According to r²SCAN, YbPd2 (space group Fd-3m, #227) has a formation energy from the elements of -0.79 eV per atom.